[DFT-r2SCAN] Sn₂AuLa in P2₁/m: average volume of lanthanum atoms by Bader partitioning = 24.1 Å³, average volume of gold atoms by Bader partitioning = 27.3 Å³, average volume of tin atoms by Bader partitioning = 27.6 Å³